Calculated properties

formula & space group & case & method & result \\
\hline
MoCrSe$_2$S$_2$ & P$\bar{6}$m2, no. 187 & - & r2SCAN+rVV10 & Cr-projected mean phonon frequency 261 1/cm; Mo-projected mean phonon frequency 238 1/cm; Se-projected mean phonon frequency 165 1/cm; S-projected mean phonon frequency 313 1/cm \\
SnSbO$_4$ & Cmmm, no. 65 & - & DFT (r2SCAN) & B/G ratio 2.30; longitudinal speed of sound 6.68 km s⁻¹; v$_t$ 3.50 km s⁻¹; Debye sound velocity v$_D$ 3.92 km s⁻¹; Debye temperature θ$_D$ 499 K; lower limit of lattice thermal conductivity 1.4 W/(m K) \\
TaPaCaS$_6$ & P$\bar{3}$1c, no. 163 & - & r2SCAN+rVV10 & E$_{hull}$ 43 meV per atom; cohesive energy 5.60 eV atom⁻¹; ρ$_{calc}$ 4.84 g cm⁻³; SOC-corrected formation energy -1.622 eV atom⁻¹ \\
In$_2$Zn$_{17}$ & R$\bar{3}$m, no. 166 & - & DFT (r2SCAN) & volume per atom 16 Å³/atom \\
TcCl4 & Pbca & - & r2SCAN+rVV10 & energy separation to the next valence band of the same spin 0.00 eV \\
Al$_2$Au$_2$Mg$_2$Ca & R$\bar{3}$m, no. 166 & - & DFT (r2SCAN) & DOS at E$_F$ 0.37 per eV per atom \\
marcasite FeTe$_2$ & - & Cu replacing Fe & the study of a defect (r2SCAN, along one configuration coordinate) & full width at half height of the defect luminescence band at room temperature 0.12 eV \\
Ta$_2$Hf$_2$C$_3$ & R3m, no. 160 & - & DFT (r2SCAN) & volume per atom 13 Å³/atom \\
ScHf2Sn & Cmcm & - & DFT (r2SCAN) & bulk modulus B$_0$ 88 GPa \\
ZnSr$_2$O$_2$Cl$_2$ & C2/m, no. 12 & - & DFT (PBEsol) & minimum optical phonon frequency ω$_{min}$ at the Γ point (imaginary modes negative) 79.65 1/cm; ⟨ε$_∞$⟩ 3.522; directionally averaged long-wavelength refractive index 1.877 \\
Al$_7$Au$_3$Dy (0001) surface & R$\bar{3}$c, no. 167 & top layer half a plane of Dy, then 3 Al & DFT (r2SCAN) & out-of-plane displacement of outer dysprosium atoms (positive away from the slab centre) -0.21 Å \\
In$_{0.3125}$Al$_{0.5}$Ga$_{0.1875}$As$_{0.0625}$P$_{0.9375}$/GaAs heterojunction, (001) orientation, at the in-plane lattice constant of GaAs & - & - & HSE06 with spin–orbit coupling & valence band offset E$_v$(first layer) − E$_v$(second layer) -0.698 eV; theoretical energy gap of the first layer 2.090 eV; theoretical energy gap of the second layer 1.304 eV \\